Simulation summary

1. anti-ThCr2Si2-type La2BiO2: GGA-PBEsol cell volume V (10 atoms) 228.3 Å³, volume per atom 22.83 Å³
2. monoclinic InGaO3: r2SCAN+rVV10 cell volume V 244.4 Å³, number of formula units Z 4, volume per atom 12.22 Å³
3. titanium copper antimonide (Ti5CuSb2) (I4/mcm): r²SCAN cell volume V 556.2 Å³, number of formula units Z 4
4. hafnium zirconium vanadium nitride (Hf3Zr2VN6) (P3m1): HSE cell volume V 134.1 Å³, number of atoms in the cell 12
5. ZnWO4 (zinc tungstate) (F-43m): r²SCAN cell volume V 617.3 Å³, number of formula units Z 4
6. strontium magnesium sulfide (Sr5MgS6) (C2/m): GGA-PBEsol cell volume V 602.4 Å³, number of formula units Z 2
7. mercury cadmium telluride (Hg2CdTe3) (P3m1): PBE+D3(BJ) cell volume V (Z = 1) 208.7 Å³
8. rubidium cobalt hydride (Rb4CoH6) (Im-3m): r²SCAN cell volume V 530.4 Å³, number of formula units Z 2, volume per atom 24.11 Å³
9. Pd3PtP2Te6 (P-3m1): MACE-MPA-0 (machine-learned potential) cell volume V 290.8 Å³, number of atoms in the cell 12
10. lead zinc telluride (Pb4ZnTe5) (C2/m): GFN1-xTB (tight binding) cell volume V 581.8 Å³, number of formula units Z 2
11. lanthanum gold sulfide (LaAuS2) (Pbcm): r²SCAN cell volume V (Z = 4) 368.8 Å³
12. YSi2VO8 (I-4m2): GGA-PBE cell volume V (Z = 2) 261.7 Å³
13. barium tantalum sulfide (BaTaS3) (P63/mmc): PET-OMat-S (machine-learned potential) cell volume V (Z = 2) 243.3 Å³, volume per atom 24.33 Å³
14. LiSiBO4 (C2221): r²SCAN cell volume V 525.3 Å³, number of formula units Z 8
15. IrPdHf2 (Fm-3m): r2SCAN+rVV10 cell volume V (16 atoms) 279.9 Å³
16. MoS4 (Cmmm): rev-vdW-DF2 cell volume V (Z = 2) 171.9 Å³
17. K4ScPa3Te8 (R-3m): r2SCAN+rVV10 cell volume V (hexagonal axes, Z = 3) 1657 Å³
18. CaMg2Pd3 intermetallic (P4/mmm): r²SCAN cell volume V (Z = 1) 105.2 Å³, volume per atom 17.53 Å³
19. L12 TiRh3: HISS+SOC cell volume V 54.53 Å³, number of atoms in the cell 4, volume per atom 13.63 Å³
20. LaCdAsO (P4/nmm): GGA-PBEsol cell volume V (Z = 2) 159.6 Å³
21. manganese tantalum telluride (Mn2TaTe3) (P21/m): r2SCAN+rVV10 cell volume V (12 atoms) 305.4 Å³
22. palladium tin bromide (PdSnBr6) (R3): rev-vdW-DF2 cell volume V (hexagonal axes, 24 atoms) 730.6 Å³
23. Sc2SbTe5 (P2/m): r2SCAN+rVV10 cell volume V (80 atoms) 2492 Å³
24. Ho5Ga3 (P4/ncc): r²SCAN cell volume V (Z = 4) 799.4 Å³